Simulation summary

We ran r2SCAN meta-GGA on CePtSn (Pnma) and found that its magnetization M is 0.00 Bohr magnetons per atom.
We ran r²SCAN+SOC on ordered HgTe0.75S0.25 (P-4m2, No. 115) (remark: The undoped crystal's own electrons and holes change the coefficient by 10 μV/K or more up to 10¹⁹ per cm³ at 300 K, up to 10²⁰ at 600 K and up to 10²⁰ at 900 K, and the second set's often at heavier doping and lower temperature too. Those values, of which some even have their sign reversed, hang on the gap, and on giving electrons and holes the same relaxation time. r2SCAN usually makes a gap too narrow) and found that its Seebeck coefficient at zero doping and 300 K with 1/τ(E) ∝ DOS(E) is -134 μV K⁻¹, its Seebeck coefficient at zero doping and 600 K with 1/τ(E) ∝ DOS(E) is -109 μV K⁻¹ and its Seebeck coefficient at zero doping and 900 K with 1/τ(E) ∝ DOS(E) is -92 μV K⁻¹.
When LaMgSn2 (I-42m, No. 121) is calculated with HSE06+SOC, the Seebeck coefficient S of the undoped material at 300 K is -1 μV K⁻¹, the Seebeck coefficient S of the undoped material at 600 K is 4 μV K⁻¹ and the Seebeck coefficient S of the undoped material at 900 K is 12 μV K⁻¹.
When SrPdCuAs2 (P4/nmm) is calculated with r2SCAN meta-GGA, the Vzz(Sr) is -0.56 ×10²¹ V/m², the electric field gradient asymmetry η at the strontium nucleus is 0.00, the magnitude of CQ(Sr) is 4.15 MHz, the highest zero-field quadrupole resonance frequency of the Sr nuclei is 0.692 MHz, the Vzz(Cu) is -0.49 ×10²¹ V/m² and the electric field gradient asymmetry η at the copper nucleus is 0.00.
We ran r²SCAN+rVV10 on P63mc BeO(10-10) on Fm-3m PrN(100) and found that its ideal work of separation is 0.778 J/m2, its shortest interatomic distance across the interface is 1.74 Å and its potential step due to the interface dipole is 1.26 eV.
When platinum interstitial migration in yttrium sesquioxide (Y2O3) (Ia-3, No. 206) (bixbyite, doubly positive) is calculated with r2SCAN meta-GGA, the 3D migration barrier is 1.35 eV.
When Ba6Ge14O54Si9Te (P3, No. 143) is calculated with r2SCAN meta-GGA, the heat of formation is -2.42 eV per atom.
When AgCa2O3 (C2/m, No. 12) is calculated with HSE06 hybrid DFT, the calculated energy gap is 1.39 eV.
When Br8Fe2KMn (P1, No. 1) is calculated with HSE06 hybrid DFT, the largest sphere-integrated Mn moment magnitude is 4.47 Bohr magnetons, the largest sphere-integrated Fe moment magnitude is 3.90 Bohr magnetons and the largest sphere-integrated Br moment magnitude is 0.16 Bohr magnetons.
When α-caustic soda (Cmcm, No. 63) is calculated with HSE06 hybrid DFT, the calculated direct band gap is 4.92 eV.
When CaGe4Rh4Y (P4/mmm, No. 123) is calculated with r2SCAN meta-GGA, the average Bader charge of Ca is 1.43 e, the average Bader charge of Y is 1.79 e, the average Bader charge of Rh is -0.67 e and the average Bader charge of Ge is -0.13 e.
We ran r2SCAN meta-GGA on NaPt2Y (Fm-3m, No. 225) and found that its heat of formation is -0.78 eV per atom.
When HfRhCuAl (F-43m) is calculated with MS0, the volume is 14.9 Å3/atom.
We ran r²SCAN shifted to the HSE06 gap on O4SrTl2 (Pnma, No. 62) and found that its calculated onset–gap separation (E_onset − E_gap) is 0.74 eV, its direct-transition absorption onset at α = 10 × 10⁴ cm⁻¹ is 2.72 eV, its optical absorption coefficient for vertical transitions at a wavelength of 589 nm is 3.2 per μm and its ideal solar cell efficiency for a 0.5 μm thick absorber with direct absorption only is 16.5 %.
We ran r²SCAN+rVV10 on C6H18Cl4CoN2 (P-1, No. 2) and found that its E(VB) − E(VB−1) in the spin channel of the valence-band maximum is 0.00 eV and its absolute VBM↑–VBM↓ separation is 0.84 eV.
When amorphous Hf55Sc45 oxide is calculated with r²SCAN+rVV10 (remark: a learned potential made the glass; this method failed its lab check; its conductivities tend to be low), the harmonic (Allen-Feldman) thermal conductivity at 600 K is 1.09 W/m·K.